{"compound": "monoclinic Zr3TiN", "space_group": "C2/m", "method": "DFT (r2SCAN)", "first-step mass gain due to Mg uptake [%]": 10.9}